DFT results

compound & symmetry & functional & reflection dip wavelength λ_dip [nm] & reflectance at the dip [%] \\
\hline
RuRh6Pd & P4/mmm & r2SCAN & 410 & 75 \\
SrRh2GaSi & P4/nmm & r2SCAN & 470 & 49 \\
LaRuSn2 & Cmcm & r2SCAN & 440 & 38 \\
Y2HfRh2 & P4/mbm & r2SCAN & 620 & 50 \\
cubic Laves phase HfZn2 & - & r2SCAN & 400 & 37 \\
Zr2Zn3Al & Pmm2 & r2SCAN & 400 & 38 \\
Ba5PdAu4 & P4/mmm & r2SCAN & 400 & 22 \\
NiRhCuSb & F-43m & r2SCAN & 580 & 35 \\
LiBa2AlSi2 & Ibam & r2SCAN & 400 & 43 \\
Na2PdP & Cmcm & r2SCAN & 510 & 23 \\
Y6Mg23Te & Fm-3m & r2SCAN & 740 & 64 \\
CaAg4Al2 & I4/mmm & r2SCAN & 530 & 60 \\
La5AsSe4 & I4/mmm & r2SCAN+rVV10 & 600 & 16 \\
Sc3MgPd4 & R-3m & r2SCAN & 430 & 27 \\
SrCaMg2In4 & R-3m & r2SCAN & 660 & 61 \\
Cu6AlSn & P-6m2 & r2SCAN & 580 & 32 \\
SrSnSi & C2/m & r2SCAN & 720 & 44 \\
ZrTa2 & Fd-3m & r2SCAN & 670 & 54 \\
Ni4Ga3Al & P4/mmm & r2SCAN & 640 & 35 \\
Ti4AuSiC2 & P-6m2 & r2SCAN & 400 & 43 \\
CaY2GeC & P4/mmm & r2SCAN & 460 & 39 \\
Ba2NiSi3 & Fmmm & r2SCAN & 580 & 31 \\
Sc6CN2 & C2/m & r2SCAN & 460 & 25 \\
Tm5Si3C & P63/mcm & r2SCAN & 660 & 41 \\